CoRh3Ir2P3 (space group Imm2, no. 44); DFT (PBEsol); conventional cell volume 242.5 Å³; number of formula units Z 2
Ba2MgAu (space group P4/mmm, no. 123); DFT (r2SCAN); conventional cell volume (Z = 1) 146.0 Å³
Zr2CoNiBi2 (space group P-4m2, no. 115); hybrid DFT (HSE06); conventional cell volume 117.8 Å³; number of atoms in the cell 6
AgAuSnO2 (space group C2/c, no. 15); DFT (r2SCAN); conventional cell volume (Z = 4) 338.6 Å³